{"formula": "dimanganese trioxide", "sg": "No. 148", "case": "double counting: following, kelvin: 600", "xc": "PBEsol+DMFT at 600 K", "DMFT magnetic-ion character of the band-edge states (lesser of the two edge values, 0 if there is no gap or a broad band defines it) [%]": 43}
{"formula": "CsVF₃", "sg": "No. 194", "case": "double counting: following, kelvin: 600", "xc": "PBEsol+DMFT at 600 K", "DMFT magnetic-ion character of the band-edge states (lesser of the two edge values, 0 if there is no gap or a broad band defines it) [%]": 85}
{"formula": "MgCr2O4", "sg": "Fd-3m", "case": "double counting: following, kelvin: 600", "xc": "PBEsol+DMFT at 600 K", "DMFT magnetic-ion character of the band-edge states (lesser of the two edge values, 0 if there is no gap or a broad band defines it) [%]": 82, "average long-lived magnetic moment of the Cr atoms from DMFT [Bohr magnetons]": 2.9}
{"formula": "Li₂VRhAs₂", "sg": "No. 115", "case": "double counting: fixed, kelvin: 600", "xc": "PBEsol+DMFT at 600 K with a fixed double counting", "DMFT magnetic-ion character of the band-edge states (lesser of the two edge values, 0 if there is no gap or a broad band defines it) [%]": 0.0}
{"formula": "1T-vanadium(IV) sulfide", "case": "j: 0.85, double counting: fixed, kelvin: 600", "xc": "PBEsol+DMFT at 600 K with J = 0.85 eV and a fixed double counting", "DMFT magnetic-ion character of the band-edge states (lesser of the two edge values, 0 if there is no gap or a broad band defines it) [%]": 0.0}
{"formula": "LiMnAlF₆", "sg": "No. 149", "case": "double counting: following, kelvin: 600", "xc": "PBEsol+DMFT at 600 K", "DMFT magnetic-ion character of the band-edge states (lesser of the two edge values, 0 if there is no gap or a broad band defines it) [%]": 85, "average long-lived magnetic moment of the Mn atoms from DMFT [Bohr magnetons]": 4.9}
{"formula": "YCrFeSi₂", "sg": "No. 129", "case": "double counting: fixed, kelvin: 600", "xc": "PBEsol+DMFT at 600 K with a fixed double counting", "DMFT magnetic-ion character of the band-edge states (lesser of the two edge values, 0 if there is no gap or a broad band defines it) [%]": 0.0}
{"formula": "Mn₂Os", "sg": "No. 62", "case": "double counting: fixed, kelvin: 600", "xc": "PBEsol+DMFT at 600 K with a fixed double counting", "DMFT magnetic-ion character of the band-edge states (lesser of the two edge values, 0 if there is no gap or a broad band defines it) [%]": 0.0}
{"formula": "MnAs₂O₄", "sg": "No. 4", "case": "double counting: following, kelvin: 600", "xc": "PBEsol+DMFT at 600 K", "DMFT magnetic-ion character of the band-edge states (lesser of the two edge values, 0 if there is no gap or a broad band defines it) [%]": 1, "average long-lived magnetic moment of the Mn atoms from DMFT [Bohr magnetons]": 4.8}
{"formula": "Sr₃RuN₃", "sg": "No. 176", "case": "double counting: fixed, kelvin: 600", "xc": "PBEsol+DMFT at 600 K with a fixed double counting", "DMFT magnetic-ion character of the band-edge states (lesser of the two edge values, 0 if there is no gap or a broad band defines it) [%]": 0.0}
{"formula": "o-lithium manganese dioxide", "case": "u: 9.0, double counting: following, kelvin: 600", "xc": "PBEsol+DMFT at 600 K with U = 9 eV", "DMFT magnetic-ion character of the band-edge states (lesser of the two edge values, 0 if there is no gap or a broad band defines it) [%]": 56}
{"formula": "TaMnFe", "sg": "No. 74", "case": "double counting: fixed, kelvin: 600", "xc": "PBEsol+DMFT at 600 K with a fixed double counting", "DMFT magnetic-ion character of the band-edge states (lesser of the two edge values, 0 if there is no gap or a broad band defines it) [%]": 0.0}
{"formula": "TiTaCo₄Al₂", "sg": "No. 166", "case": "double counting: fixed, kelvin: 600", "xc": "PBEsol+DMFT at 600 K with a fixed double counting", "DMFT magnetic-ion character of the band-edge states (lesser of the two edge values, 0 if there is no gap or a broad band defines it) [%]": 0.0}
{"formula": "NaMn₃Nb₄O₁₂", "sg": "No. 204", "case": "double counting: following, kelvin: 600", "xc": "PBEsol+DMFT at 600 K", "DMFT magnetic-ion character of the band-edge states (lesser of the two edge values, 0 if there is no gap or a broad band defines it) [%]": 0.0, "average long-lived magnetic moment of the Mn atoms from DMFT [Bohr magnetons]": 4.8}
{"formula": "KLaVO₄", "sg": "No. 129", "case": "double counting: following, kelvin: 1200", "xc": "PBEsol+DMFT at 1200 K", "DMFT magnetic-ion character of the band-edge states (lesser of the two edge values, 0 if there is no gap or a broad band defines it) [%]": 0.0}
{"formula": "LiNi3", "sg": "Imm2", "case": "double counting: fixed, kelvin: 600", "xc": "PBEsol+DMFT at 600 K with a fixed double counting", "DMFT magnetic-ion character of the band-edge states (lesser of the two edge values, 0 if there is no gap or a broad band defines it) [%]": 0.0}
{"formula": "Fe₂OF₄·4H₂O", "sg": "No. 12", "case": "double counting: following, kelvin: 600", "xc": "PBEsol+DMFT at 600 K", "DMFT magnetic-ion character of the band-edge states (lesser of the two edge values, 0 if there is no gap or a broad band defines it) [%]": 34}
{"formula": "Fe₅B", "sg": "No. 63", "case": "double counting: fixed, kelvin: 600", "xc": "PBEsol+DMFT at 600 K with a fixed double counting", "DMFT magnetic-ion character of the band-edge states (lesser of the two edge values, 0 if there is no gap or a broad band defines it) [%]": 0.0}
{"formula": "FeCoIrAl", "sg": "No. 216", "case": "double counting: fixed, kelvin: 600", "xc": "PBEsol+DMFT at 600 K with a fixed double counting", "DMFT magnetic-ion character of the band-edge states (lesser of the two edge values, 0 if there is no gap or a broad band defines it) [%]": 0.0}
{"formula": "ScFe₂Co₃", "sg": "No. 191", "case": "double counting: fixed, kelvin: 600", "xc": "PBEsol+DMFT at 600 K with a fixed double counting", "DMFT magnetic-ion character of the band-edge states (lesser of the two edge values, 0 if there is no gap or a broad band defines it) [%]": 0.0}
{"formula": "cobalt(II) orthosilicate", "sg": "No. 122", "case": "double counting: following, kelvin: 600", "xc": "PBEsol+DMFT at 600 K", "DMFT magnetic-ion character of the band-edge states (lesser of the two edge values, 0 if there is no gap or a broad band defines it) [%]": 0.0, "average long-lived magnetic moment of the Co atoms from DMFT [Bohr magnetons]": 2.9}
{"formula": "Li₃CrF₆", "sg": "No. 118", "xc": "PBEsol+DMFT at 600 K", "DMFT magnetic-ion character of the band-edge states (lesser of the two edge values, 0 if there is no gap or a broad band defines it) [%]": 86, "average long-lived magnetic moment of the Cr atoms from DMFT [Bohr magnetons]": 2.9}
{"formula": "inverse spinel Mn₂FeO₄", "sg": "No. 74", "case": "double counting: following, kelvin: 600", "xc": "PBEsol+DMFT at 600 K", "DMFT magnetic-ion character of the band-edge states (lesser of the two edge values, 0 if there is no gap or a broad band defines it) [%]": 28}
{"formula": "Co₃Pt", "sg": "No. 194", "case": "double counting: fixed, kelvin: 1200", "xc": "PBEsol+DMFT at 1200 K with a fixed double counting", "DMFT magnetic-ion character of the band-edge states (lesser of the two edge values, 0 if there is no gap or a broad band defines it) [%]": 0.0}